First-principles data

Formula	Space group	System	Functional	Remark	Total spin moment ms of the cell [μB]	Highest spin magnetic moment among all atomic sites [μB]
elpasolite-type K₂LiFeF₆	-	neutral antisite lithium on the iron sublattice, 40-atom supercell	TASK	-	13	3.999
Mg3Cd5S8	R3m	neutral Mg vacancy (site 2 of 3), 48-atom cell	r²SCAN	-	1.94	0.304
LiNbO3-type ZnSnO₃	-	niobium substitutional on tin, 25% Nb-doped	optB88-vdW	doubtful: the moment doesn't fit the electron count, so bands are partly filled on this k-mesh	0.871	0.472
rhombohedral CsNiF₃	R3m	cobalt substitutional on nickel (site 1 of 2), substituted fraction x = 1/6	r2SCAN+rVV10	-	5	2.669
K2CdSnS4	C2	neutral K interstitial, 32-atom cell	BEEF-vdW	doubtful: the moment doesn't fit the electron count, so bands are partly filled on this k-mesh	0.749	0.161
orthorhombic SiO₂	P2₁2₁2₁	platinum substitutional on silicon (site 1 of 2), 12.5% Pt-doped	DFT-LDA	-	2	0.641
triclinic CrVMoO₇	P-1	manganese substitutional on chromium, substituted fraction x = 1/4	GGA-PBEsol	-	13	3.177
In4P3Sb	P1	Pb substituting for In (site 1 of 8), 1 in 16	r²SCAN	doubtful: the moment doesn't fit the electron count, so bands are partly filled on this k-mesh	0.667	0.114
rhombohedral InAl₅As₆	R3	neutral interstitial indium, 24-atom supercell	GGA-PBEsol	doubtful	0.169	0.008
tetragonal SiS₂	-	lithium substitutional on silicon, substituted fraction x = 1/8	r²SCAN	-	0.999	0.324